r²SCAN gives Ta2NbRu (space group P4/mmm) a mean Bader charge on tantalum atoms of 0.54 e, a mean Bader charge on niobium atoms of 0.18 e and a mean Bader charge on ruthenium atoms of -1.27 e.
r2SCAN+rVV10 gives Rb4N2Br3 (space group C2/c) a mean Bader charge on rubidium atoms of 0.84 e, a mean Bader charge on nitrogen atoms of -0.42 e and a mean Bader charge on bromine atoms of -0.84 e.
r²SCAN predicts that AgAu3Sn (space group Cmcm) has a mean Bader charge on silver atoms of 0.23 e, a mean Bader charge on gold atoms of -0.35 e and a mean Bader charge on tin atoms of 0.81 e.
r²SCAN predicts that YMg2Pt2 (space group Cmc2_1) has a mean Bader charge on yttrium atoms of 1.82 e, a mean Bader charge on magnesium atoms of 1.54 e and a mean Bader charge on platinum atoms of -2.44 e.
r²SCAN gives Mn3SiC (space group Cmcm) a mean Bader charge on manganese atoms of 0.66 e, a mean Bader charge on silicon atoms of -0.57 e and a mean Bader charge on carbon atoms of -1.40 e.
r²SCAN predicts that ZrMnAs (space group Pnma) has a mean Bader charge on zirconium atoms of 1.38 e, a mean Bader charge on manganese atoms of 0.24 e and a mean Bader charge on arsenic atoms of -1.62 e.
r²SCAN gives RbBaF6 (space group Pm-3) a mean Bader charge on rubidium atoms of 0.93 e, a mean Bader charge on barium atoms of 1.75 e and a mean Bader charge on fluorine atoms of -0.45 e.
r2SCAN+rVV10 predicts that C6H18AsCl2NSi2 (space group P-1) has a mean Bader charge on nitrogen atoms of -2.02 e, a mean Bader charge on hydrogen atoms of 0.03 e, a mean Bader charge on silicon atoms of 2.99 e, a mean Bader charge on carbon atoms of -0.81 e, a mean Bader charge on arsenic atoms of 1.42 e and a mean Bader charge on chlorine atoms of -0.52 e.
r²SCAN predicts that V4W4Cr (space group I4/mmm) has a mean Bader charge on vanadium atoms of 0.49 e, a mean Bader charge on tungsten atoms of -0.54 e and a mean Bader charge on chromium atoms of 0.19 e.
r2SCAN+rVV10 predicts that TiTeSe4 (space group Imma) has a mean Bader charge on titanium atoms of 1.73 e, a mean Bader charge on tellurium atoms of 0.93 e and a mean Bader charge on selenium atoms of -0.67 e.
r²SCAN gives Rh4BiSb12 (space group Im-3) a mean Bader charge on rhodium atoms of -0.57 e, a mean Bader charge on bismuth atoms of 0.25 e and a mean Bader charge on antimony atoms of 0.17 e.
r²SCAN gives LaAu3In7 (space group R-3c) a mean Bader charge on lanthanum atoms of 1.52 e, a mean Bader charge on gold atoms of -1.16 e and a mean Bader charge on indium atoms of 0.28 e.
r²SCAN gives LaRhPd2Ga4 (space group R-3m) a mean Bader charge on lanthanum atoms of 1.50 e, a mean Bader charge on rhodium atoms of -0.69 e, a mean Bader charge on palladium atoms of -0.80 e and a mean Bader charge on gallium atoms of 0.20 e.
r²SCAN predicts that Ba2SnS3F2 (space group Pnma) has a mean Bader charge on barium atoms of 1.63 e, a mean Bader charge on tin atoms of 1.59 e, a mean Bader charge on sulfur atoms of -1.05 e and a mean Bader charge on fluorine atoms of -0.86 e.
r²SCAN predicts that Pt2Zn3 (space group Fdd2) has a mean Bader charge on platinum atoms of -0.78 e and a mean Bader charge on zinc atoms of 0.52 e.
r2SCAN+rVV10 predicts that La8SiSb5 (space group I-4) has a mean Bader charge on lanthanum atoms of 1.33 e, a mean Bader charge on silicon atoms of -1.97 e and a mean Bader charge on antimony atoms of -1.73 e.
r2SCAN+U predicts that SrCa7Mn6Ti2O23 (space group P1) has a mean Bader charge on strontium atoms of 1.59 e, a mean Bader charge on calcium atoms of 1.60 e, a mean Bader charge on manganese atoms of 1.93 e, a mean Bader charge on titanium atoms of 2.32 e and a mean Bader charge on oxygen atoms of -1.26 e.
r2SCAN+U gives BiSnMoO6 (space group P42nm) a mean Bader charge on bismuth atoms of 2.05 e, a mean Bader charge on tin atoms of 2.58 e, a mean Bader charge on molybdenum atoms of 2.65 e and a mean Bader charge on oxygen atoms of -1.21 e.
r²SCAN predicts that Ca2PdAu (space group P4/mmm) has a mean Bader charge on calcium atoms of 1.36 e, a mean Bader charge on palladium atoms of -1.39 e and a mean Bader charge on gold atoms of -1.34 e.
r2SCAN+rVV10 predicts that Al4SnSe7 (space group Pc) has a mean Bader charge on aluminum atoms of 2.22 e, a mean Bader charge on tin atoms of 0.95 e and a mean Bader charge on selenium atoms of -1.40 e.
r²SCAN predicts that La2RuIr3Si4 (space group P-4m2) has a mean Bader charge on lanthanum atoms of 1.62 e, a mean Bader charge on ruthenium atoms of -0.79 e, a mean Bader charge on iridium atoms of -1.82 e and a mean Bader charge on silicon atoms of 0.75 e.
r²SCAN gives Mg17PdZn11 (space group Cm) a mean Bader charge on magnesium atoms of 1.42 e, a mean Bader charge on palladium atoms of -3.21 e and a mean Bader charge on zinc atoms of -1.90 e.
r²SCAN gives CsKCN2 (space group Cm) a mean Bader charge on cesium atoms of 0.82 e, a mean Bader charge on potassium atoms of 0.85 e, a mean Bader charge on carbon atoms of 1.56 e and a mean Bader charge on nitrogen atoms of -1.62 e.
r2SCAN+U predicts that AgPu(PO4)2 (space group P-1) has a mean Bader charge on silver atoms of 1.14 e, a mean Bader charge on plutonium atoms of 2.67 e, a mean Bader charge on phosphorus atoms of 3.88 e and a mean Bader charge on oxygen atoms of -1.45 e.